{"compound": "Nb2VRh", "space_group": "P4/mmm", "method": "DFT (LDA)", "cell volume (4 atoms) [Å³]": 60.57}
{"compound": "filled skutterudite CeFe4P12", "method": "revPBE+D3", "cell volume (34 atoms) [Å³]": 446.8}
{"compound": "hcp Ag", "space_group": "P63/mmc", "method": "DFT-PBE", "cell volume (2 atoms) [Å³]": 36.36}
{"compound": "Sc3AlO", "space_group": "Cmmm", "method": "TM", "cell volume (20 atoms) [Å³]": 339.0, "volume per atom [Å³]": 16.95}
{"compound": "Nb5Mo", "space_group": "Cmmm", "method": "DFT-PBEsol", "cell volume (12 atoms) [Å³]": 204.5}
{"compound": "AuCu3-type YSn3", "space_group": "Pm-3m", "method": "DFT-PBEsol", "cell volume [Å³]": 100.2, "number of atoms in the cell": 4}
{"compound": "LiSrBe3F9", "space_group": "R3", "method": "DFT (r2SCAN)", "cell volume (hexagonal axes) [Å³]": 529.6, "number of atoms in the cell": 42}
{"compound": "MgCdTeSe", "space_group": "I212121", "method": "PET-OMat-S (machine-learned potential)", "cell volume (16 atoms) [Å³]": 507.7}